Calculated properties

DFT-r2SCAN predicts that Ga8As7P (space group No. 216) has a theoretical density of 5.15 g cm⁻³, an E_compound − E_competing phases of 3 meV per atom and an atomisation energy per atom of 3.35 eV/atom.
r2SCAN+rVV10 gives CdIn2SnAs4 (space group I-42m) a theoretical density of 5.63 g cm⁻³, an E_compound − E_competing phases of 1 meV per atom, an atomisation energy per atom of 3.06 eV/atom and a DOS at the Fermi level of 0.00 per eV per atom.
r2SCAN+rVV10 predicts that a-Si–B–O–N (33.7 at.% Si, 3.3 at.% B, 44.1 at.% O and 18.9 at.% N) (remark: a learned potential made the glass) has a density (d) of 2.525 g cm⁻³, a Young's modulus of 120 GPa, an average cation coordination number of 3.91, an avg. bond length of 1.649 angstrom and a formation energy E_f of -2.27 eV/atom.
DFT-HSE06 predicts that Na3SrCa2AsSb2 (space group Amm2) has a theoretical density of 3.600 g cm⁻³, an average nearest-neighbour interatomic distance of 3.073 angstrom, a unit-cell parameter a of 4.660 angstrom, a b-axis length of 13.91 angstrom, a unit cell dimension c of 7.901 angstrom and an average distance from Sr to its 11 nearest neighbors of 3.537 angstrom.
a learned potential predicts that amorphous Ta40Si35Al19Sr6 oxide has a mass per unit volume of 4.496 g cm⁻³, an atom density of 65.776 atoms/nm³ and an average cation coordination number of 4.729.
DFT-r2SCAN predicts that La2PSe (space group No. 166) has a theoretical density of 5.71 g cm⁻³, an E_compound − E_competing phases of -12 meV per atom, an atomisation energy per atom of 5.56 eV/atom and a DOS at the Fermi level of 0.40 per eV per atom.
r2SCAN+rVV10 gives a-GeSeS (atomic ratio Ge:Se:S = 9:81:10) (remark: a learned potential made the glass) a mass per unit volume of 4.02 g cm⁻³.
DFT-r2SCAN predicts that AlLiGeTe4 (space group No. 82) has a theoretical density of 4.46 g cm⁻³, an E_compound − E_competing phases of 18 meV per atom and an atomisation energy per atom of 3.08 eV/atom.